FeVO4·H2O in P-1, (001) surface, ending in O over O and FeH2; r2SCAN+U; moment within spheres of topmost atoms (Fe) 3.88 μB
monoclinic iron digermanide (FeGe2) in C2/m, (001) slab, top layer Ge, then Fe; r2SCAN; moment within spheres of topmost atoms (Fe) 2.10 μB
rhombohedral silver iridium fluoride AgIrF6 (11-20) in R-3, top layer F, then F; r2SCAN; moment within spheres of topmost atoms (Ir) 0.85 μB
hexagonal intermetallic UCuGa (11-20) in P63/mmc, top layer UCuGa, then UCuGa; r2SCAN; moment within spheres of topmost atoms (U) 2.61 μB
B19 TiPt (001) in Pmma, top layer Ti, then Pt; r2SCAN; moment within spheres of topmost atoms (Ti) 0.45 μB
rhombohedral LaNiO3 (10-11), top layer half a layer of LaO, then O; r2SCAN; moment within spheres of topmost atoms (Ni) 0.79 μB
tetragonal Heusler Rh2FeSn (101), top layer half a layer of Fe, then Rh; r2SCAN; moment within spheres of topmost atoms (Fe) 3.35 μB; moment within spheres of topmost atoms (Rh) 0.41 μB
monoclinic tantalum vanadium oxide TaVO4 (111) in P2/c, top layer O, then O and O; r2SCAN+U; moment within spheres of topmost atoms (V) 1.49 μB